Simulation summary

Calculations on C<sub>3</sub>Ta<sub>2</sub>Ti<sub>2</sub> (space group C2/m) with DFT (r2SCAN) yield a formation enthalpy of -0.85 eV/atom.
With r2SCAN+rVV10, we obtain for Br<sub>6</sub>Li<sub>2</sub>Ru (space group P-31m) a formation enthalpy of -0.97 eV/atom.
Calculations on AgRbTe (space group P6<sub>3</sub>/mmc) with hybrid DFT (HSE06) yield a formation enthalpy of -0.78 eV/atom.
With DFT (r2SCAN), we obtain for Y3Ge (space group P21/m) a formation enthalpy of -0.46 eV/atom.
With r2SCAN+U, we obtain for Br<sub>6</sub>InPuRb<sub>2</sub> (space group P2<sub>1</sub>/c) a formation enthalpy of -1.77 eV/atom.
Calculations on AlCoGaO<sub>4</sub> (space group P4<sub>1</sub>) with r2SCAN+U yield a formation enthalpy of -2.39 eV/atom.
With hybrid DFT (HSE06), we obtain for As<sub>3</sub>Ga<sub>2</sub>In<sub>2</sub>Sb (space group R3m) a formation enthalpy of -0.33 eV/atom.
Calculations on AuSTeY (space group P3m1) with r2SCAN+rVV10 yield a formation enthalpy of -1.16 eV/atom.
With DFT-PBEsol, we obtain for RbCdBiF6 (space group P312) a formation enthalpy of -2.40 eV/atom.
Calculations on AgBO<sub>2</sub> (space group C2/c) with PBEsol+D3(BJ) (remark: doubtful: it includes the strain energy of another functional's geometry) yield a formation enthalpy of -1.46 eV/atom.
Calculations on B<sub>6</sub>Pr (space group Pm-3m) with PBE0 yield a formation enthalpy of -0.52 eV/atom.
With optB88-vdW, we obtain for TiSi2C3 (space group P3m1) a formation enthalpy of -0.24 eV/atom.
Calculations on AuCd<sub>2</sub>In<sub>2</sub>Rh (space group P4mm) (3:3 superlattice) with DFT-PBEsol yield a formation enthalpy of -0.15 eV/atom.
With SOGGA, we obtain for C<sub>4</sub>HfTaV<sub>2</sub> (space group Pmm2) a formation enthalpy of -0.61 eV/atom.
With DFT-PBEsol, we obtain for ClF<sub>6</sub>Na (space group R-3m) a formation enthalpy of -1.17 eV/atom.
With DFT (r2SCAN), we obtain for IrNi<sub>2</sub>Zn (space group Cmmm) a formation enthalpy of -0.13 eV/atom.
With r2SCAN+U, we obtain for CoF<sub>4</sub>Ni (space group Cmmm) a formation enthalpy of -2.33 eV/atom.
With HSEsol, we obtain for CuRbS<sub>3</sub>Zr (space group Cmcm) a formation enthalpy of -1.47 eV/atom.
Calculations on CsI<sub>2</sub> (space group I4/mmm) with r2SCAN+rVV10 yield a formation enthalpy of -1.20 eV/atom.
Calculations on AgAu3Ga4O8 (space group R-3m) with DFT-PBEsol yield a formation enthalpy of -1.25 eV/atom.
With DFT (r2SCAN), we obtain for CoLa<sub>2</sub>Ru<sub>3</sub> (space group R-3m) a formation enthalpy of -0.11 eV/atom.
With DFT (r2SCAN), we obtain for BiRhSe (space group P2<sub>1</sub>3) a formation enthalpy of -0.48 eV/atom.
Calculations on Cs<sub>2</sub>PbSe<sub>4</sub>Sn<sub>2</sub> (space group C2/m) with r2SCAN+rVV10 yield a formation enthalpy of -0.88 eV/atom.
With DFT (r2SCAN), we obtain for Ni<sub>5</sub>Pd (space group P4/mmm) (FM) a formation enthalpy of 0.04 eV/atom.